rhombohedral NpUO4 (R-3m) by DFT-HSE06 => sizes of the largest moments within atomic spheres (Np) 2.71 μB, sizes of the largest moments within atomic spheres (U) 1.72 μB
orthorhombic Sn2In2La5 (Cmce) by DFT-r2SCAN => plasma frequency 1.69 eV, rms Fermi velocity 2.02 ×10⁵ m/s, resistivity times mean free path 38.3 ×10⁻¹⁶ Ω m², lowest plasma frequency 1.52 eV, highest plasma frequency 1.91 eV, resistivity times mean free path along best axis 29.6 ×10⁻¹⁶ Ω m²
hexagonal Sc2Se (P6_3mc), lattice fixed to that of Sc2S by DFT-PBEsol => calculated band gap 0.00 eV
orthorhombic SrGaO4B (Pccn) by DFT-r2SCAN => mean Bader charge (Sr) 1.67 e, mean Bader charge (Ga) 1.93 e, mean Bader charge (B) 2.41 e, mean Bader charge (O) -1.50 e
rhombohedral In2MgSe2S2 (R-3m), hole-type charge carriers by HSE06+SOC => Seebeck coefficient at 600 K (doping 1e+18 per cm³) 764 μV/K, Seebeck coefficient at 600 K (doping 1e+19 per cm³) 566 μV/K, Seebeck coefficient at 600 K (doping 1e+20 per cm³) 368 μV/K, Seebeck coefficient at 600 K (doping 1e+21 per cm³) 176 μV/K
monoclinic FeLi4Si2O7 (Cc) by r²SCAN+U => mean Bader basin volume (Li) 3.0 Å³, mean Bader basin volume (Fe) 11.5 Å³, mean Bader basin volume (Si) 2.8 Å³, mean Bader basin volume (O) 16.1 Å³
YbZn2As2 (P-3m1), electrons by r²SCAN+SOC (remark: The undoped crystal's own electrons and holes change the coefficient by 10 μV/K or more up to 10²⁰ per cm³ at 300 K, up to 10²¹ at 600 K and up to 10²¹ at 900 K, and the second set's often at heavier doping and lower temperature too. Those values hang on the overlap, and on giving electrons and holes the same relaxation time. r2SCAN can close a real gap. HSE06 gives these bands a gap of 0.55 eV) => Seebeck coefficient at 900 K (doping 1e+18 per cm³) -82 μV/K, Seebeck coefficient at 900 K (doping 1e+19 per cm³) -82 μV/K, Seebeck coefficient at 900 K (doping 1e+20 per cm³) -81 μV/K, Seebeck coefficient at 900 K (doping 1e+21 per cm³) -73 μV/K
monoclinic ReBa2H7 (Cm), under biaxial strain of +1.6% in the (001) plane, other dimensions fixed by DFT-r2SCAN => lowest optical phonon at the zone centre (negative if imaginary) -45.65 cm⁻¹, mean electronic relative permittivity 4.135, long-wavelength refractive index (mean over directions) 2.034
triclinic VSc2FeO6 (P1) by r²SCAN+U => Curie Weiss temperature -13 K
monoclinic IrNiGe2 (P2_1/m) by DFT-r2SCAN => nearest neighbours (Ni–Ge) 2.40 Å, nearest neighbours (Ir–Ge) 2.44 Å
trigonal VSrAsO6 (P-31c) by DFT-r2SCAN => energy above hull 58 meV/atom, cohesive energy 5.25 eV/atom, density 4.51 g/cm³
trigonal NiRh2 (P-3m1) by MGGAC => magnetic moment 0.31 μB per atom
monoclinic Y6AsP3Se2 (C2/m) by DFT-r2SCAN => elastic constant (C46) -9.0 GPa
Cd2Ge2AsP3 (C2) by HSE06+SOC => undoped conductivity over relaxation time (best conducting, 900 K) 0.00094 ×10¹⁸ per Ω m s, undoped conductivity over relaxation time (second, 900 K) 0.00082 ×10¹⁸ per Ω m s, undoped conductivity over relaxation time (third, 900 K) 0.00079 ×10¹⁸ per Ω m s
tetragonal ZnBeCdMgS4 (I-4) by DFT-HSE06 => formation energy -1.06 eV per atom
largely disordered La3Ni electrode on a-Al2O3, interfacial oxygen 4.5 nm⁻² by DFT-r2SCAN (remark: a learned potential made the glass) => work function of the parted electrode 2.722 eV
trigonal InSbSi2Se6 (P-31c) by r²SCAN+rVV10, an upper bound => depth of the polar well 0.0 meV per atom, barrier to reversing the polarisation 0.0 meV per atom
tetragonal Ba8P4OF2 (I4/mmm) by r²SCAN+rVV10 => distance to the next valence band 0.00 eV
tetragonal Pd2MgSc3 (P4/mmm) by DFT-r2SCAN => width of hyperbolic range 0.00 eV, mean interband ε2 from 800 to 2500 nm 24
orthorhombic Au3Os7Ta20 (Amm2) by DFT-r2SCAN => shear modulus 111 GPa, Young's modulus 291 GPa
tetragonal Ga2AgBa5 (I4/mcm) by DFT-r2SCAN => reflectance (450 nm) 40 %, reflectance (550 nm) 54 %, reflectance (633 nm) 62 %, reflectance (650 nm) 63 %
orthorhombic Pt2Pd5Fe (Pbam) by DFT-r2SCAN => plasma frequency 4.77 eV, rms Fermi velocity 3.81 ×10⁵ m/s, resistivity times mean free path 10.7 ×10⁻¹⁶ Ω m², lowest plasma frequency 4.44 eV, highest plasma frequency 5.17 eV, resistivity times mean free path along best axis 8.92 ×10⁻¹⁶ Ω m²
AuCu3-type Ga3Sc by DFT-r2SCAN => bulk modulus 83 GPa
NiAl (110) on Si3N4 (10−10) (β-silicon nitride structure) by r²SCAN+rVV10 (remark: this method failed its lab check) => work of separation 1.82 J/m², work of adhesion (at most twice the metal's surface energy) 1.82 J/m², contact angle 95 degrees
In (101) on Mg-terminated KMgF3 (001) (cubic perovskite structure) by r²SCAN+rVV10 with HSE06 band edges => electron barrier 4.26 eV
trigonal Ta2Zn4O9 (P-3c1), (10-11) facet, terminated by O (out of 3 O), with Zn (out of Zn2Ta), O, 2 O, ZnTa (out of Zn2Ta), 2 O (out of 3 O) and Zn2Ta beneath, from the bulk band edges by DFT-HSE06 => surface electron affinity 3.09 eV
orthorhombic Ga3Ca2Sr (Cmmm) by DFT-r2SCAN => states at the Fermi level 0.47 per eV per atom
orthorhombic HfSb (Cmcm), (041) facet by DFT-r2SCAN => work function 4.29 eV
CaLa2Ni3Pt6 (R-3m) by DFT-r2SCAN => field gradient Vzz (Ca) 2.80 ×10²¹ V/m², field gradient's asymmetry (Ca) 0.00, quadrupole coupling size (Ca) 2.76 MHz, highest NQR line (Ca) 0.592 MHz, field gradient Vzz (La) -1.58 ×10²¹ V/m², field gradient's asymmetry (La) 0.00
Y2RhAuC (P4/mmm) by DFT-r2SCAN => electrons per atom (filled shells, C 2p) 3.3, band centre from the Fermi level (filled shells, C 2p) -3.68 eV
B2 ZnAg by DFT-r2SCAN => vibrational free energy (50 K) 20 meV/atom, vibrational free energy (100 K) 13 meV/atom, vibrational free energy (200 K) -15 meV/atom, vibrational free energy (298 K) -55 meV/atom, vibrational free energy (600 K) -220 meV/atom, vibrational free energy (1000 K) -499 meV/atom
Hf2RuPt (Cmcm) by DFT-r2SCAN => interband ε2 (0.5 eV) 47, interband ε2 (0.75 eV) 28, interband ε2 (1 eV) 21, interband ε2 (1.25 eV) 25, interband ε2 (1.5 eV) 25, interband ε2 (2 eV) 25